Computed values

crystal; space group; theory; result
monoclinic Sr2ZnSbAs; #11; r²SCAN+rVV10; "Zn-site Vzz 11.3 ×10²¹ V/m²; electric field gradient asymmetry η at the zinc nucleus 0.50; Zn quadrupolar coupling magnitude 33.3 MHz; highest NQR transition frequency for Zn 9.56 MHz; Sb-site Vzz 7.73 ×10²¹ V/m²; electric field gradient asymmetry η at the antimony nucleus 0.69"
monoclinic In2SiTe6; #15; r²SCAN+rVV10; "In-site Vzz 11.3 ×10²¹ V/m²; electric field gradient asymmetry η at the indium nucleus 0.72; In quadrupolar coupling magnitude 210 MHz; highest NQR transition frequency for In 33.5 MHz; Si-site Vzz -1.37 ×10²¹ V/m²; electric field gradient asymmetry η at the silicon nucleus 0.36"
Nb4ZnGa; P4/mcc; r2SCAN; "Nb-site Vzz 5.86 ×10²¹ V/m²; electric field gradient asymmetry η at the niobium nucleus 0.48; Nb quadrupolar coupling magnitude 45.3 MHz; highest NQR transition frequency for Nb 7.41 MHz; Zn-site Vzz 2.08 ×10²¹ V/m²; electric field gradient asymmetry η at the zinc nucleus 0.00"
orthorhombic ZrPdGe; #62; r2SCAN; "Zr-site Vzz -3.07 ×10²¹ V/m²; electric field gradient asymmetry η at the zirconium nucleus 0.03; Zr quadrupolar coupling magnitude 13.0 MHz; highest NQR transition frequency for Zr 3.91 MHz; Pd-site Vzz -1.40 ×10²¹ V/m²; electric field gradient asymmetry η at the palladium nucleus 0.79"
orthorhombic V2Rh3Pd; #65; r2SCAN; "V-site Vzz -0.39 ×10²¹ V/m²; electric field gradient asymmetry η at the vanadium nucleus 0.45; V quadrupolar coupling magnitude 0.493 MHz; highest NQR transition frequency for V 0.103 MHz; Pd-site Vzz 3.10 ×10²¹ V/m²; electric field gradient asymmetry η at the palladium nucleus 0.86"
SrMgTe2; Pnma; r²SCAN+rVV10; "Sr-site Vzz 2.75 ×10²¹ V/m²; electric field gradient asymmetry η at the strontium nucleus 0.04; Sr quadrupolar coupling magnitude 20.2 MHz; highest NQR transition frequency for Sr 3.37 MHz; Mg-site Vzz 0.84 ×10²¹ V/m²; electric field gradient asymmetry η at the magnesium nucleus 0.93"
tetragonal Ir5ZnAl4; #123; r2SCAN; "Zn-site Vzz 0.37 ×10²¹ V/m²; electric field gradient asymmetry η at the zinc nucleus 0.00; Zn quadrupolar coupling magnitude 1.08 MHz; highest NQR transition frequency for Zn 0.323 MHz"
monoclinic La3Mg2Ni4; #12; r2SCAN; "Mg-site Vzz 2.50 ×10²¹ V/m²; electric field gradient asymmetry η at the magnesium nucleus 0.40; Mg quadrupolar coupling magnitude 12.0 MHz; highest NQR transition frequency for Mg 3.50 MHz"